First-principles data

Formula & Space group & Functional & Result \\
\hline
Zn2NiMn3O8 & C2/m & r2SCAN+U & elastic modulus c46 21.8 GPa \\
C₂₄H₂₀I₂N₄O₁₀ & P-1 & r2SCAN+rVV10 & E_f -0.25 eV/atom \\